DFT results

compound, symmetry, functional, result
chalcopyrite CuGaTe2, I-42d, r2SCAN0, unit cell volume 434.7 Å³; number of atoms in the cell 16
rock-salt CsF, Fm-3m, r2SCAN+rVV10, unit cell volume 211.3 Å³; number of atoms in the cell 8
monoclinic GeRu₅, P2/m, GGA-PBEsol, unit cell volume 81.58 Å³; number of atoms in the cell 6
Ga4NP2As, Pmm2, PET-OMat-S (machine-learned potential), unit cell volume 151.2 Å³; number of formula units Z 1
monoclinic PS₂, C2/m, r2SCAN+D3(BJ), volume of the conventional unit cell (Z = 8) 489.1 Å³; volume per atom 20.38 Å³
monoclinic MgO₈Zn₇, Cm, r²SCAN, unit cell volume (32 atoms) 377.9 Å³
IrMo3O12, P1, r2SCAN+U, cell volume 208.3 Å³; number of atoms in the cell 16
Nb2CN, P4/mmm, DFT-LDA, unit cell volume 42.32 Å³; number of formula units Z 1; volume per atom 10.58 Å³